Computed values

crystal, symmetry, theory, result
Y3Tl2Zn, P-3m1, GGA-PBEsol, volume per atom 24.8 Å^3/atom
KTlMnCl6, I-4, r2SCAN+U, magnetization M 0.00 μB per atom